DFT results

- rhombohedral CrMo4 (space group R-3m): PET-OMat-S (machine-learned potential) formation energy from the elements 0.06 eV per atom
- tetragonal Rh2TaIn (space group P4/mmm): r2SCAN electronic density of states at the Fermi level N(EF) 0.56 per eV per atom
- orthorhombic VB4O7 (space group Cmcm): r²SCAN+U hole effective mass along the b axis 50 m₀
- triclinic C4H4B2N20 (space group P-1): r²SCAN+rVV10 per-atom electron population of the occupied N(2p) states 3.2, mean energy of the filled nitrogen 2p states measured from the valence band edge -4.57 eV
- tetragonal GdRh4B4 (space group P4_2/nmc): r2SCAN formation energy from the elements -0.62 eV per atom
- monoclinic BaSnBr6 (space group C2/m): r²SCAN+rVV10 volume per atom 32.8 Å3/atom
- SrCuAlSe3 (space group P21/m): r²SCAN shifted to the HSE06 gap refractive index extrapolated to infinite wavelength 2.61, electronic contribution to the dielectric constant 6.82, refractive index n (λ = 589 nm) 2.77, birefringence Δn at long wavelengths 0.134, birefringence at a wavelength of 589 nm 0.265, photon energy at which the direct absorption coefficient reaches 1 μm⁻¹ 1.81 eV
- tetragonal BaNiAuSn2 (space group P4/nmm): r2SCAN magnitude of CQ(Ni) 8.14 MHz, highest zero-field quadrupole resonance frequency of the Ni nuclei 4.07 MHz
- tetragonal CoPdPt2 (space group P4/mmm): r2SCAN elastic stiffness C11 426 GPa, elastic stiffness C12 108 GPa, elastic stiffness C13 172 GPa, elastic stiffness C33 300 GPa, elastic stiffness C44 100 GPa, elastic stiffness C66 51.1 GPa
- triclinic Cs2AlGaC4O12 (space group P-1), +1% [100] uniaxial strain: PET-OMat-S (machine-learned potential) total energy per atom referenced to zero strain 0.485 meV/atom, σ (uniaxial, tension positive) 1.135 GPa
- cubic ScFeRhIr (space group F-43m): r²SCAN + spin-orbit coupling orbital contribution to the Fe magnetic moment with spins oriented along the a axis 0.075 Bohr magnetons, orbital contribution to the Rh magnetic moment with spins oriented along the a axis 0.034 Bohr magnetons, orbital contribution to the Ir magnetic moment with spins oriented along the a axis 0.088 Bohr magnetons
- orthorhombic IrPtGe2 (space group Pmn2_1): r2SCAN absorption cross section per unit volume of a small sphere in water from 400 to 700 nm 9.1 μm²/μm³, absorption cross section per unit volume of a small sphere in water from 700 to 1350 nm 3.0 μm²/μm³
- orthorhombic ScRh2Ga3 (space group Cmcm): r2SCAN CIELAB lightness L* 77, redness (a*) 2, b* 8, CIELAB chroma C* 8
- hexagonal VAs (0 1 0) (space group P6_3/mmc): RPBE nitrogen adsorption energy calculated with the RPBE functional -0.10 eV
- monoclinic Cd3HgZn2Te6 (space group Cm), under biaxial strain of +3% in the (100) plane: r2SCAN lowest q = 0 optical phonon frequency ν_opt (minus sign if imaginary) 26.68 cm-1
- orthorhombic InSbS3 (space group Pnma), antisite S on the Sb sublattice: DD-RSH-CAM (remark: further charges may be stable) ε(-/+) − Ev 1.04 eV, Ec − ε(-/+) 1.20 eV
- double perovskite Ca2MnWO6: r²SCAN+U ⟨μ_spin(Mn)⟩ including induced moments 5 Bohr magnetons
- LiNbO3-type ZnGeO3, Al incorporated on the Zn sublattice: HSE06 ε(0/+) − Ev 3.67 eV, Ec − ε(0/+) 0.01 eV
- cubic YRhPdIn (space group F-43m): r2SCAN elastic shear modulus 19.1 GPa, Young modulus 54.5 GPa, ν 0.43, ρ 9.21 g/cc, B 126 GPa, Ranganathan–Ostoja-Starzewski anisotropy index 15
- Ge_Si at the NiSi(100)/Si(111) interface, sheet concentration of 0.65×10¹⁴ atoms/cm²: r2SCAN (remark: the contact is strongly strained; an idealized interface; this method failed its lab check) interfacial segregation energy (Si bulk reference) -0.01 eV, energy to transfer the dopant from the NiSi interior to the interface -0.44 eV
- tetragonal Pt4Ru5 (space group I4/mmm): PET-OMat-S (machine-learned potential) elastic stiffness coefficient c44 106.4 GPa, Poisson's ratio from the Hill-averaged bulk and shear moduli 0.318, longitudinal wave speed cL in a polycrystal 5.046 km/s, aggregate shear-wave velocity VS 2.608 km/s, Debye characteristic temperature from elastic data 355.8 K
- Li3AuS2 (space group Ibam): r2SCAN ∂Eg/∂p -77.0 meV/GPa, theoretical hydrostatic deformation potential of the gap (dE_g/dlnV) 3.24 eV, theoretical derivative of the smallest direct gap with respect to ln V 3.36 eV, B 42.1 GPa
- CdGa4Sb4Se (space group R3m): r²SCAN+rVV10 mh (∥ ab) 0.27 m₀, mh* along c 4.0 m₀
- hexagonal GeO2, N-vacancy pair (N_O–Va_O): HSE06 (remark: N_O–v_O(0) has rearranged away from the named sites) Eb (> 0 is attractive) for (N_O-Va_O)^{×} formed from N_O^{×} + Va_O^{×} 1.26 eV
- monoclinic Ga6AlN2As5 (space group Cm): r2SCAN theoretical minimum vertical band gap 0.455 eV
- SrMg4Ir (space group Pmma): r2SCAN DOS at EF with SOC 0.48 per eV per atom
- hexagonal TmNi2Al3 (10-10) (space group P6/mmm), outermost layer 2 Al, subsurface Ni and, on the other side, outermost layer Ni, subsurface Tm: r2SCAN averaged surface energy E_surf 1.80 J/m², azimuthally averaged mean surface stress (tensile > 0) 1.2 N/m
- SrY2Si3O10 (space group P-1), interstitial O: HSE06 (remark: further charges may be stable) ε(0/+) − Ev 1.21 eV, Ec − ε(0/+) 5.60 eV, ε(2-/0) − Ev 2.92 eV, Ec − ε(2-/0) 3.90 eV
- C8H9NO2 (space group P21/c): r²SCAN+rVV10 volume per atom 8.6 Å3/atom
- V2W5Si8 (space group Cmme), no spin: r2SCAN volume per atom 13.9 Å3/atom
- triclinic C3H4BN2Cl3 (space group P-1): r²SCAN+rVV10 per-atom electron population of the occupied C(2p) states 2.7, mean energy of the filled carbon 2p states measured from the valence band edge -4.81 eV, per-atom electron population of the occupied H(1s) states 0.6, mean energy of the filled hydrogen 1s states measured from the valence band edge -6.76 eV, per-atom electron population of the occupied B(2p) states 1.4, mean energy of the filled boron 2p states measured from the valence band edge -4.53 eV
- triclinic TaMo3S4Se4 (space group P1): r²SCAN+rVV10 density of states within about 0.4 eV of the Fermi energy 0.281 states/eV per atom